CuGe4Y2 (Amm2, no. 38); DFT (r2SCAN); volume: 19.6 A^3/atom
Au4Sr3 (R-3, no. 148); DFT (r2SCAN); heat of formation: -0.79 eV per atom
LaTe(100) (Fm-3m)/CaAl4O7(100) (C2/c) stack; r2SCAN+rVV10 (remark: this method failed a lab check: work of separation); ideal work of separation (W_sep): 0.64 J/m²
LaPt0.5Ru1.5 (Fd-3m, no. 227), random alloy; DFT (r2SCAN); heat of formation: -0.40 eV per atom
Ba2BiInSe5 (Cmc21, no. 36), Sn_In; DD-RSH-CAM; charge-state transition level (+/0) referenced to the VBM: 1.60 eV; charge-state transition level (+/0) under the CBM: 0.43 eV; charge-state transition level (0/-) referenced to the VBM: 1.64 eV; charge-state transition level (0/-) under the CBM: 0.39 eV
AlCuSeTe (Cc, no. 9), Si_Al; r2SCAN with HSE06 band edges; charge-state transition level (+/0) referenced to the VBM: 1.43 eV; charge-state transition level (+/0) under the CBM: 0.73 eV; charge-state transition level (0/-) referenced to the VBM: 1.47 eV; charge-state transition level (0/-) under the CBM: 0.69 eV
Si4Ti3V (Pmmm, no. 47); r2SCAN+D3(BJ); volume: 13.7 A^3/atom
Ag2F(10-10) (P-3m1)/Ga2AsP(100) (P-4m2) [zincblende (110)] stack; r2SCAN+rVV10 with HSE06 band edges (remark: this method failed a lab check: a barrier's change between two metals on one substrate); barrier height ΦBn: 1.44 eV; barrier height ΦBp: 0.32 eV
SnSeTe (P1), on the lattice of GeSeTe; r2SCAN+D3(BJ); calculated min. direct gap: 0.744 eV
LaPd2Sn3 (Pbcm, no. 57); DFT (r2SCAN); Sn 5s orbital occupancy per atom: 1.4; occupied Sn 5s band centre relative to EF: -7.42 eV; Sn 5p orbital occupancy per atom: 2.6; occupied Sn 5p band centre relative to EF: -2.92 eV
Al2Pd8Zr (C2/m, no. 12); DFT (r2SCAN); Bader partial charge averaged over Zr sites: 1.81 e; Bader partial charge averaged over Pd sites: -0.70 e; Bader partial charge averaged over Al sites: 1.89 e
O7Ti2Y2 (C2/m, no. 12); DFT (r2SCAN); Fröhlich electron-phonon coupling parameter for holes: 4.09; hole-polaron binding energy Eb: 314 meV; average energy of the polar longitudinal-optic modes: 72 meV